Calculated properties

compound, space group, case, functional, result
K2Pt(NO2)4Br2, P21/c, -, r2SCAN, quadrupole coupling size (Br) 446 MHz; highest NQR line (Br) 223 MHz
Cd₂BeO₃, "Cmc2₁, #36", Li atom occupying a Be lattice site, r²SCAN with HSE06 band edges, zero phonon line (electron capture at charge 0) 1.44 eV; relaxation energy (electron capture at charge 0) 0.81 eV; mean phonon energy (electron capture at charge 0) 66 meV; lower bound on the Huang Rhys factor (electron capture at charge 0) 12.3; classical barrier to nonradiative capture (electron capture at charge 0) 0.12 eV; emission peak if radiative (electron capture at charge 0) 0.63 eV